Ca3La3Si4 (Amm2) / r2SCAN / energy above hull 27 meV/atom / cohesive energy 4.36 eV/atom / states at Fermi level 0.45 per eV per atom / unenhanced Sommerfeld coefficient 10.5 mJ/(mol K²) / density 3.94 g/cm³
TiNi5As (P4/mmm) / r2SCAN / energy above hull 41 meV/atom / cohesive energy 4.74 eV/atom / states at Fermi level 0.43 per eV per atom / unenhanced Sommerfeld coefficient 7.14 mJ/(mol K²) / density 8.08 g/cm³
BiIn2SnTe4 (P2/m) / r²SCAN+rVV10 / energy above hull 44 meV/atom / cohesive energy 2.97 eV/atom / states at Fermi level 0.38 per eV per atom / unenhanced Sommerfeld coefficient 7.20 mJ/(mol K²) / density 7.03 g/cm³ / formation energy with spin-orbit coupling -0.289 eV/atom
Ti3IrAl2N (Fd-3m) / r2SCAN / energy above hull 0.0 meV/atom / cohesive energy 5.93 eV/atom / states at Fermi level 0.47 per eV per atom / unenhanced Sommerfeld coefficient 7.77 mJ/(mol K²) / density 7.10 g/cm³ / formation energy with spin-orbit coupling -1.190 eV/atom